Simulation summary

rhombohedral Li<sub>2</sub>Nd<sub>2</sub>CS<sub>2</sub> in R-3m
functional: DFT-PBE
volume of the conventional unit cell (hexagonal axes, 21 atoms): 399.2 Å³

monoclinic Cs<sub>2</sub>LiAgThO<sub>4</sub> in Cm
functional: DFT-HSE06
volume of the unit cell: 349.4 Å³
number of atoms in the cell: 18

CdZn3Te4 in P-4m2
functional: PET-MAD-S 1.6 (machine-learned potential)
unit-cell volume: 240.7 Å³
number of atoms in the cell: 8

rhombohedral InBAsBi in R3m
functional: DFT-PBE
unit cell volume (hexagonal axes): 305.2 Å³
number of atoms in the cell: 12

orthorhombic Al<sub>3</sub>PAs<sub>2</sub> in Imm2
functional: DFT-PBE
unit-cell volume: 271.2 Å³
number of formula units Z: 2

rhombohedral Mn<sub>3</sub>CoSi<sub>4</sub> in R3
functional: DFT-r2SCAN
volume of the unit cell (hexagonal axes, 24 atoms): 275.8 Å³

hexagonal Ta<sub>2</sub>Ni<sub>3</sub>Si in P6<sub>3</sub>/mmc
functional: DFT-r2SCAN
unit cell volume (Z = 2): 154.0 Å³
volume per atom: 12.83 Å³

rhombohedral La<sub>2</sub>Pt<sub>6</sub>Si in R-3m
functional: DFT-r2SCAN
unit-cell volume (hexagonal axes): 1021 Å³
number of formula units Z: 6

wurtzite CdS in P63mc
functional: PET-OMat-S (machine-learned potential)
cell volume V: 104.7 Å³
number of atoms in the cell: 4

HfZrO<sub>4</sub> in P-4m2
functional: PBE+U
unit cell volume: 68.63 Å³
number of atoms in the cell: 6
volume per atom: 11.44 Å³

orthorhombic TiV<sub>2</sub>Mo in Immm
functional: DFT-PBEsol
unit cell volume (Z = 2): 114.5 Å³

ferroelectric RbH<sub>2</sub>PO<sub>4</sub>
functional: DFT-r2SCAN
volume of the conventional unit cell: 851.2 Å³
number of atoms in the cell: 64
volume per atom: 13.30 Å³

LaLuSbBi in R3m
functional: DFT-PBEsol
unit cell volume (hexagonal axes, Z = 3): 371.8 Å³
volume per atom: 30.98 Å³

tetragonal Ag<sub>2</sub>HgSnS<sub>4</sub> in I-42m
functional: DFT-r2SCAN
unit-cell volume (Z = 2): 395.6 Å³
volume per atom: 24.73 Å³

trigonal Ni<sub>7</sub>Ga<sub>9</sub> in P-31m
functional: DFT-PBE
volume of the unit cell: 215.5 Å³
number of atoms in the cell: 16

monoclinic LaYIrO<sub>5</sub> in P2<sub>1</sub>
functional: r2SCAN+rVV10
cell volume: 392.3 Å³
number of atoms in the cell: 32
volume per atom: 12.26 Å³